Computed values

Ba2OsO6 (space group Fm-3m, no. 225)
functional: r²SCAN
unit cell volume: 553.3 Å³
number of formula units Z: 4
volume per atom: 15.37 Å³